Computed values

With DFT-LDA, we obtain for half-Heusler CuCdSb a unit-cell volume (12 atoms) of 237.2 Å³.